Formula  Space group  Case  Theory  Result
Se5S  P2/c  temperature: 600, bands: hse06, carriers: electrons, doping: 19  AMSET without the carriers' screening of phonons (r²SCAN's bands fitted to HSE06's, with spin-orbit coupling)  mobility of electrons at 600 K by AMSET 72 cm²/(V s); mobility of electrons at 600 K by AMSET along the second-best axis 36 cm²/(V s); share of polar phonons in the pure crystal's scattering of electrons at 600 K 52 %; rate at which polar phonons scatter electrons in the pure crystal at 600 K 24.7 per ps; mobility with 10¹⁹ electrons per cm³ at 600 K by AMSET 41 cm²/(V s); conductivity with 10¹⁹ electrons per cm³ at 600 K by AMSET 66 S/cm
Sr2PtSbN  P4/mmm  -  r²SCAN+rVV10  electrons per atom (filled shells, Pt 5d) 8.5; band centre from the Fermi level (filled shells, Pt 5d) -3.74 eV; electrons per atom (filled shells, Sb 5s) 1.8; band centre from the Fermi level (filled shells, Sb 5s) -8.74 eV; electrons per atom (filled shells, Sb 5p) 4.6; band centre from the Fermi level (filled shells, Sb 5p) -1.77 eV
monoclinic PdTa$_{2}$Se$_{2}$S$_{4}$  C2/m  hole carriers  HSE06 with spin–orbit coupling  highest power factor over relaxation time (300 K) 2.8 ×10¹⁰ W/(m K² s); highest power factor over relaxation time (600 K) 6.1 ×10¹⁰ W/(m K² s); highest power factor over relaxation time (900 K) 6.2 ×10¹⁰ W/(m K² s)
hexagonal Pu$_{3}$GeC  P6$_{3}$/mmc  -  DFT-r2SCAN  calculated whole band gap of the insulating spin 0.58 eV
Fe7InN2  Fm-3m  +1.5% biaxial strain in the (001) plane, other dimensions held  PBEsol+DMFT  calculated band gap 0.00 eV
HfSn6S8  Fm-3m  -  DFT-r2SCAN  shear modulus 33 GPa; Young's modulus 82 GPa
trigonal W$_{2}$SSe$_{2}$Te  P3m1  Br-on-Se substitution (BrSe) (site 2 of 2), 1 in 8  rev-vdW-DF2  substitution energy 1.35 eV
rhombohedral MoIn$_{6}$O$_{12}$  R-3  -  DFT-r2SCAN  distance to the next valence band 0.01 eV
monoclinic GaSrSbO$_{5}$  C2/c  -  DFT-r2SCAN  mean Bader basin volume (Sr) 16.6 Å³; mean Bader basin volume (Ga) 8.9 Å³; mean Bader basin volume (Sb) 8.8 Å³; mean Bader basin volume (O) 14.6 Å³
cubic LiFr$_{2}$SbCl$_{6}$  Fm-3m  -  r²SCAN+rVV10  electron density of states mass 2.2 m_e; effective density of conduction states at 300 K 8.3e+19 per cm³; distance to the next conduction band 0.43 eV; hole mass 1.5 m_e; hole density of states mass 5.7 m_e; effective density of valence states at 300 K 3.4e+20 per cm³
tetragonal Sr$_{2}$Se$_{3}$  I4$_{1}$md  at 2 GPa  DFT-HSE06  lowest optical phonon at the zone centre (negative if imaginary) 21.47 cm⁻¹
Hf2ZnN  Cmcm  -  r²SCAN+rVV10, with independent particles  film's extinction coefficient k at 193 nm 1.79; film's refractive index n at 193 nm 1.94; thickness for an optical density of 3 at 193 nm 59 nm
tetragonal In$_{3}$ZrSc$_{4}$  I4/mmm  -  DFT-r2SCAN  resistivity times mean free path along worst axis 39.2 ×10⁻¹⁶ Ω m²
AgCrZrSe4  Imma  -  DFT-r2SCAN  net magnetic moment 0.00 μB/atom
tetragonal AuPt$_{2}$Mo  P4/mmm  -  DFT-r2SCAN  states at the Fermi level 0.64 per eV per atom
monoclinic AuCu$_{2}$Sr$_{8}$  C2/m  -  DFT-r2SCAN  plasma frequency 2.38 eV; rms Fermi velocity 3.72 ×10⁵ m/s; resistivity times mean free path 35.1 ×10⁻¹⁶ Ω m²; lowest plasma frequency 2.21 eV; highest plasma frequency 2.60 eV; resistivity times mean free path along best axis 31.4 ×10⁻¹⁶ Ω m²